We ran r2SCAN on Ti3ZrHf2Ge2Si (Amm2) and found that its spectral reflectance at 589 nm is 54.14 %, its index of refraction at 589 nm is 2.759, its Im(ñ) at 589 nm is 3.152, its index of refraction at 193 nm is 2.200 and its Im(ñ) at 193 nm is 2.068.
When WTa2Hf3N6 (P3m1) (uniaxially strained by +3% along [11-20]) is calculated with PBEsol (remark: doubtful: two programs disagree under PBEsol), the spectral reflectance at 589 nm is 41.55 %, the Im(ñ) at 589 nm is 2.162 and the Im(ñ) at 193 nm is 1.708.